DFT results

Task: estimate the Stillinger-Weber (force field) result for HgZn<sub>2</sub>Se<sub>3</sub> (C2).
Answer: unit cell volume 271.9 Å³ and number of atoms in the cell 12

Q: What does r2SCAN give for RbKAs (R-3m)?
A: The unit cell volume (hexagonal axes) is 651.8 Å³ and the number of formula units Z is 6.